DFT results

Ba2ZrTaO6 (Fm-3m, No. 225), in the unit cell of Ba2TiTaO6 by HSE06 → theoretical E_g 0.0 eV
Zn4PSeSCl (I-4), (102) surface by r²SCAN → specific surface energy 0.5 J/m²
HfSn2Se6 (R-3), sheet, 2 layers by mBEEF → surface electron affinity (EA) 5.8 eV
LaPO4 (P21/c, No. 14) by rVV10 → ΔH_f -3.2 eV/atom [experiment: formation enthalpy -1912.5 kJ/mol (monoclinic, 298 K)]
MgSc2O4 (Fd-3m, No. 227), (100) slab, outermost layer half a plane of Mg, subsurface Sc2O4, from the bulk band edges by HSE06 → surface ionization energy 6.8 eV
Ag6NiF8 (R-3) by r2SCAN+U shifted to the HSE06 gap → theoretical absorption onset energy minus bandgap 0.49 eV, direct absorption edge (α = 10 μm⁻¹) 4.07 eV, direct absorption coefficient at 589 nm 0.00 per μm, ideal solar cell efficiency for a 0.5 μm thick absorber with direct absorption only 8.6 %
ScRh6Ir (P4/mmm) by r²SCAN → density of states at the Fermi energy 0.99 per eV per atom
CAl4Br6O (R3m, No. 160), in the unit cell of CAl4Cl6O by mBEEF → theoretical E_g 2.5 eV
NiSi2S5 (P-1, No. 2) by r2SCAN+rVV10 → mean atomic volume 20 Å³/atom
Nb2FeAl3 (P63/mmc, No. 194) by r²SCAN → density of states at the Fermi energy 0.34 per eV per atom
ZrS2I2 (C2/m, No. 12) by LDA (remark: doubtful) → electron effective mass 1.44 m_0
K2SrNpTe4 (P2/m) by r2SCAN+rVV10 → m_e*[010] 2.1 m_0, effective mass of electrons at an angle of 2° to the crystallographic a axis 19 m_0
Sr2CuPtO6 (P21/c) by r²SCAN → shortest Pt–O distance 1.98 Å, shortest Cu–O distance 2.01 Å, shortest Sr–O distance 2.47 Å
TiV15O24 (P1, No. 1) by r2SCAN+U → mean atomic volume 10 Å³/atom
LaCo2Al10 (Cmcm, No. 63) by r²SCAN → plasma frequency ω_p 2.71 eV, RMS Fermi velocity 3.65 ×10⁵ m/s, λ × ρ_0 27.6 ×10⁻¹⁶ Ω m², minimum plasma energy ħω_p 2.56 eV, largest principal plasma frequency 2.93 eV, figure of merit ρλ along the optimal transport axis 21.7 ×10⁻¹⁶ Ω m²
Nb6C2N (P-3m1) by r²SCAN → theoretical E_g 0.0 eV
CuZn9S9I (Pmc21, No. 26) by r2SCAN+rVV10 → mean atomic volume 20 Å³/atom
YBi12O20 (I23, No. 197) by r²SCAN → shortest Bi–O distance 2.06 Å, shortest Y–O distance 2.18 Å
V2W2O11 (Pbam, No. 55) by r²SCAN → incompressibility 33 GPa
Rb2NaBiCl6 (P21/c, No. 14) by r2SCAN+SOC → spin splitting ΔE_VB 0.00 meV, coefficient α of the SOC-induced valence-band spin splitting 0.00 eV Å, CB spin splitting 0.00 meV, spin-splitting coefficient α for conduction electrons 0.00 eV Å
Zr6AuGa (Pm-3, No. 200) by r²SCAN → theoretical E_g 0.0 eV
Cu6NbVTe8 (P-42m, No. 111), tellurium vacancy, 4n position, fractional coordinates 0.25, 0.25, 0.37, growth limit with the lowest E_form for this defect by r2SCAN+rVV10 with HSE06 band edges (remark: further charges may be stable) → charge-state +1 formation energy (E_F at the VB maximum) 2.41 eV
Sr5P3 (C2/m, No. 12) by r2SCAN+rVV10 → cohesive energy (E_coh) 3.67 eV/atom, ρ 3.61 g/cc
ScPd2Si3 (C2/m, No. 12) by r²SCAN → ε_2 at 0.5 eV excluding the intraband (Drude) term 60, ε_2 at 0.75 eV excluding the intraband (Drude) term 33, ε_2 at 1 eV excluding the intraband (Drude) term 27, ε_2 at 1.25 eV excluding the intraband (Drude) term 20, ε_2 at 1.5 eV excluding the intraband (Drude) term 16, ε_2 at 2 eV excluding the intraband (Drude) term 18
Al2Si2O7 (C2/m) by r²SCAN → ρ 3.43 g/cc, formation energy ΔE_cp relative to the most competing phases 81 meV per atom, cohesive energy (E_coh) 6.38 eV/atom [experiment: Al2Si2O7 (metakaolinite): density 2.6 g/cm³ (298 K)]
Mn4CrO8 (C2/m, No. 12) by r2SCAN+U → mean atomic volume 11 Å³/atom
C6H10EuN3O11P2 (C2/c, No. 15) by r2SCAN+rVV10 shifted to the HSE06 gap → direct absorption edge (α = 1 μm⁻¹) 2.99 eV, theoretical absorption onset energy minus bandgap 0.00 eV, direct absorption edge (α = 10 μm⁻¹) 3.01 eV, direct absorption coefficient at 589 nm 0.00 per μm, ideal solar cell efficiency for a 0.5 μm thick absorber with direct absorption only 3.7 %
Sr3Sn2N2 (I4/mmm, No. 139) by r²SCAN → ΔH_f -0.7 eV/atom
Ir2HfGa (I4/mmm) by r²SCAN → mean atomic volume 16 Å³/atom
In3PS3 (Pmn21, No. 31) by r2SCAN+rVV10 → a-axis hole effective mass 0.53 m_0, m_h* (∥ c) 3.7 m_0
Nb7Ni6 mu phase by r²SCAN → incompressibility 208 GPa
wurtzite AlN (P63mc, No. 186), oxygen incorporated on the nitrogen sublattice next to yttrium incorporated on the aluminum sublattice by HSE06 → pairing energy (isolated defects minus complex) for O_N⁺ + Y_Al⁰ -> (O_N-Y_Al)⁺ 0.56 eV, pairing energy (isolated defects minus complex) for O_N⁻ + Y_Al⁰ -> (O_N-Y_Al)⁻ 0.83 eV